Calculated properties

DFT (r2SCAN) gives CoNi [Cm] a hull distance of 28 meV/atom, a cohesive energy of 4.69 eV/atom, a density of states at the Fermi level of 0.83 per eV per atom, an unrenormalised electronic heat capacity coefficient of 3.92 mJ/(mol K²) and a mass density of 9.21 g/cc.
DFT (r2SCAN) predicts that VNi3Zn2 [P4/mmm] has a hull distance of 12 meV/atom, a cohesive energy of 3.82 eV/atom, a density of states at the Fermi level of 0.58 per eV per atom, an unrenormalised electronic heat capacity coefficient of 8.22 mJ/(mol K²) and a mass density of 8.55 g/cc.
r2SCAN+rVV10 predicts that ReO2Br2 [I4/mmm] has a hull distance of 0.0 meV/atom, a cohesive energy of 4.46 eV/atom, a density of states at the Fermi level of 0.43 per eV per atom, an unrenormalised electronic heat capacity coefficient of 5.00 mJ/(mol K²), a mass density of 5.98 g/cc and a formation enthalpy with spin-orbit coupling of -1.116 eV/atom.
DFT (r2SCAN) predicts that BaIr2Al2 [P4/nmm] has a hull distance of 166 meV/atom, a cohesive energy of 5.36 eV/atom, a density of states at the Fermi level of 0.43 per eV per atom, an unrenormalised electronic heat capacity coefficient of 5.05 mJ/(mol K²), a mass density of 9.51 g/cc and a formation enthalpy with spin-orbit coupling of -0.639 eV/atom.
r2SCAN+rVV10 predicts that LiSnAs [R-3m] has a hull distance of 0.0 meV/atom, a cohesive energy of 3.14 eV/atom, a density of states at the Fermi level of 0.04 per eV per atom, an unrenormalised electronic heat capacity coefficient of 0.24 mJ/(mol K²), a mass density of 5.06 g/cc and a formation enthalpy with spin-orbit coupling of -0.425 eV/atom.
DFT (r2SCAN) gives ZrTa2Mo [Immm] a hull distance of 101 meV/atom, a cohesive energy of 6.83 eV/atom, a density of states at the Fermi level of 0.96 per eV per atom, an unrenormalised electronic heat capacity coefficient of 9.04 mJ/(mol K²), a mass density of 12.34 g/cc and a formation enthalpy with spin-orbit coupling of -0.019 eV/atom.
DFT (r2SCAN) gives Zr2Fe3Ge [P6_3/mmc] a hull distance of 40 meV/atom, a cohesive energy of 5.27 eV/atom, a density of states at the Fermi level of 0.45 per eV per atom, an unrenormalised electronic heat capacity coefficient of 6.36 mJ/(mol K²) and a mass density of 7.75 g/cc.
DFT (r2SCAN) gives Ho2RhGe2 [C2/m] a hull distance of 0.0 meV/atom, a density of states at the Fermi level of 0.39 per eV per atom, an unrenormalised electronic heat capacity coefficient of 4.55 mJ/(mol K²) and a mass density of 9.51 g/cc.